Simulation summary

Task: estimate the optB88-vdW result for TaNb2VN4 (Pmm2).
Answer: volume of the unit cell 84.22 Å³ and number of atoms in the cell 8

Task: estimate the HSE06 result for Br3FrMn (P63/mmc) (remark: not the ground state).
Answer: unit cell volume 355.1 Å³ and number of atoms in the cell 10

Q: What does r2SCAN give for Mn2N2Sr (I4/mmm)?
A: The unit cell volume (Z = 2) is 134.5 Å³ and the volume per atom is 13.45 Å³.

Task: estimate the r2SCAN result for AlGe3Ti2 (Amm2).
Answer: unit-cell volume (12 atoms) 191.0 Å³

Task: estimate the r2SCAN result for CrMn2Si (P4/mmm).
Answer: conventional cell volume 42.84 Å³ and number of atoms in the cell 4

Q: What does r2SCAN give for Pb2BiUO8 (Cmmm)?
A: The cell volume V is 372.2 Å³ and the number of atoms in the cell is 24.

Task: estimate the GFN1-xTB (tight binding) result for AsGa3In3P5 (Pm).
Answer: volume of the conventional unit cell (Z = 2) 613.1 Å³

Task: estimate the BEEF-vdW result for TiS2 (R-3m).
Answer: cell volume (hexagonal axes) 199.2 Å³, number of atoms in the cell 9 and volume per atom 22.13 Å³

Q: What does r2SCAN give for Nb2O5Si (P-1)?
A: The unit-cell volume (64 atoms) is 755.2 Å³.

Q: What does PBE give for Ge2O8SiZr (P3)?
A: The volume of the unit cell (12 atoms) is 236.6 Å³.

Q: What does r2SCAN give for Ba2RhH5 (I4mm)?
A: The unit-cell volume is 258.7 Å³ and the number of formula units Z is 2.

Q: What does HSE06+D3 give for BaFeO10Si4 (P4/ncc) (remark: D3 may have made this false)?
A: The volume of the conventional unit cell is 903.7 Å³, the number of atoms in the cell is 64 and the volume per atom is 14.12 Å³.

Task: estimate the PBE result for AsCo2Zn (Fm-3m).
Answer: unit-cell volume 195.6 Å³ and number of atoms in the cell 16

Task: estimate the LDA result for BaBrNSr (R-3m).
Answer: cell volume V (hexagonal axes) 602.7 Å³ and number of atoms in the cell 24

Task: estimate the r2SCAN result for CuZr2MoN4 (P1).
Answer: unit cell volume 787.8 Å³, number of formula units Z 8 and volume per atom 12.31 Å³

Task: estimate the r2SCAN+rVV10 result for GeINi (P4/nmm).
Answer: unit-cell volume (6 atoms) 129.2 Å³ and volume per atom 21.54 Å³

Task: estimate the PET-OMAD-S (machine-learned potential) result for AlN4Sc2Y (I-4m2).
Answer: unit-cell volume 183.2 Å³ and number of formula units Z 2

Q: What does r2SCAN+rVV10 give for SnTe4W (P3m1)?
A: The conventional cell volume (Z = 1) is 176.4 Å³.

Task: estimate the r2SCAN result for CsLuSe5Zn3 (R3m).
Answer: unit cell volume (hexagonal axes, 30 atoms) 782.4 Å³

Q: What does r2SCAN give for B2LaO6Y (P21/c)?
A: The cell volume V is 468.0 Å³ and the number of formula units Z is 4.

Task: estimate the r2SCAN result for MgSc2Fe (P4/mmm).
Answer: volume of the conventional unit cell 77.10 Å³ and number of atoms in the cell 4

Q: What does r2SCAN give for rocksalt SeSr?
A: The unit cell volume (Z = 4) is 247.4 Å³.

Task: estimate the PBE result for Cl6Cs2EuNa (Fm-3m).
Answer: conventional cell volume 1333 Å³, number of formula units Z 4 and volume per atom 33.32 Å³

Task: estimate the SevenNet-l3i5 (machine-learned potential) result for paraelectric hexagonal MnO3Sc.
Answer: unit cell volume (Z = 2) 115.8 Å³ and volume per atom 11.58 Å³

Task: estimate the HSE06 result for ZrPt2Ag (P4/mmm).
Answer: cell volume (Z = 1) 68.56 Å³

Task: estimate the r2SCAN result for Al4Si5Y3 (R-3m).
Answer: volume of the unit cell (hexagonal axes) 752.0 Å³ and number of formula units Z 3

Task: estimate the r2SCAN result for ScNbC2 (R-3m).
Answer: unit cell volume (hexagonal axes) 141.2 Å³ and number of atoms in the cell 12

Q: What does LDA give for BrHg2P (R3m)?
A: The volume of the unit cell (hexagonal axes, 12 atoms) is 337.9 Å³.

Q: What does r2SCAN give for BeO5Zn4 (I-4)?
A: The unit cell volume is 211.6 Å³ and the number of atoms in the cell is 20.

Q: What does r2SCAN+rVV10 give for Br4CsInK2 (I4/mmm)?
A: The unit cell volume is 618.9 Å³ and the number of atoms in the cell is 16.

Q: What does r2SCAN+rVV10 give for Nd2SbTe (P4/mmm)?
A: The conventional cell volume is 128.4 Å³, the number of atoms in the cell is 4 and the volume per atom is 32.10 Å³.

Task: estimate the r2SCAN result for ordered Hg0.5Zn0.5S (Pmc21).
Answer: unit cell volume 180.4 Å³, number of atoms in the cell 8 and volume per atom 22.55 Å³